Within r²SCAN+U, orthorhombic NbGaCoO6 in P212121, #19 is found to have a D_calc of 5.07 g/cc and an energy relative to competing phases of 183 meV atom⁻¹. rhombohedral Au3Ag13Te6S2 in R32, #155 (no spin) was studied in r²SCAN+rVV10, where its D_calc equals 8.81 g/cc and its E_coh equals 3.15 eV/atom. Within r2SCAN, M'-yttrium orthotantalate in P2/c, #13 is found to have a D_calc of 7.53 g/cc, an energy relative to competing phases of -67 meV atom⁻¹ and an E_coh of 7.47 eV/atom. As measured, YTaO4 (M' monoclinic, P2/c) has a density of 7.55 g/cm³ (lightly doped phosphor). a-Sb18Te76Se6 was studied in r²SCAN+rVV10 (remark: a learned potential made the glass), where its material density equals 5.812 g/cc, its Young modulus equals 19.878 GPa, its average number of nearest neighbors per atom equals 2.404, its average bond distance equals 2.857 Å and its energy of formation ΔEf equals 0.051 eV/atom. Within r²SCAN+rVV10, monoclinic RhY2Si2 in C2/m, #12 is found to have a D_calc of 5.75 g/cc, an energy relative to competing phases of -3 meV atom⁻¹, an E_coh of 5.87 eV/atom and a density of states at the Fermi level of 0.40 per eV per atom. hexagonal Nb4CaO11 in P6322, #182 was studied in r2SCAN, where its D_calc equals 4.72 g/cc, its energy relative to competing phases equals 2 meV atom⁻¹ and its E_coh equals 6.71 eV/atom. rhombohedral Cr12Ni8Tl3Cs5O48 in R3, #146 was studied in r²SCAN+U, where its D_calc equals 4.68 g/cc and its energy relative to competing phases equals 0 meV atom⁻¹. rhombohedral HfScN2 in R-3m, #166 was studied in r2SCAN, where its D_calc equals 9.11 g/cc, its energy relative to competing phases equals -4 meV atom⁻¹, its E_coh equals 7.13 eV/atom and its density of states at the Fermi level equals 0.22 per eV per atom. Within r²SCAN+D4, ZrB in R-3m is found to have a D_calc of 6.13 g/cc, an energy relative to competing phases of 51 meV atom⁻¹ and a density of states at the Fermi level of 0.30 per eV per atom. Measurements on ZrB (NaCl type, Fm-3m) find a density of 6.5 g/cm³. Within r2SCAN, Ba2GeO3 in Pm is found to have a D_calc of 5.55 g/cc, an energy relative to competing phases of 86 meV atom⁻¹ and an E_coh of 5.19 eV/atom. Within r2SCAN, Sr4MgRe2O12 in R-3m is found to have a D_calc of 6.58 g/cc. Within r²SCAN+rVV10, a-Sb26Ge8S66 (remark: a learned potential made the glass) is found to have a material density of 3.54 g/cc. Fe68B17Ti15 amorphous alloy was studied in r2SCAN (remark: a learned potential made the glass), where its material density equals 6.86 g/cc. tetragonal Ir5WV4 in P4/mmm, #123 was studied in PBEsol, where its D_calc equals 16.31 g/cc, its mean nearest-neighbor separation equals 2.658 Å, its lattice parameter a equals 2.729 Å, its c lattice constant equals 18.44 Å and its W-site bond length averaged over the 12 nearest neighbours equals 2.738 Å. trigonal Ru2SrO6 in P-31m, #162 was studied in r2SCAN, where its D_calc equals 5.17 g/cc, its energy relative to competing phases equals -46 meV atom⁻¹ and its E_coh equals 5.16 eV/atom. rhombohedral Al3CoO6 in R3, #146 was studied in r2SCAN, where its D_calc equals 4.61 g/cc, its energy relative to competing phases equals 24 meV atom⁻¹ and its E_coh equals 6.03 eV/atom.